DFT results

According to r2SCAN+rVV10, (NO2)2(S3O10) in Cc has a 2p orbital population per N atom (occupied states) of 2.2, an occupied N 2p band center relative to the valence band maximum of -11.10 eV, a 3p orbital population per S atom (occupied states) of 1.4, an occupied S 3p band center relative to the valence band maximum of -6.23 eV, a 2p orbital population per O atom (occupied states) of 4.5 and an occupied O 2p band center relative to the valence band maximum of -3.82 eV. At the r2SCAN+U level, Al1 Ga1 Ni1 O4 in Imma (remark: without LO-TO splitting) shows a highest-frequency Γ mode without LO–TO splitting of 750 cm⁻¹. At the r2SCAN meta-GGA level, Fe6 Hf1 Sn6 in P6/mmm shows an average QTAIM charge of Hf of 1.33 e, an average QTAIM charge of Fe of 0.03 e and an average QTAIM charge of Sn of -0.25 e. According to r2SCAN meta-GGA, Be2 Cd1 S1 Te2 in C222 has a ΔHf of -0.32 eV atom⁻¹.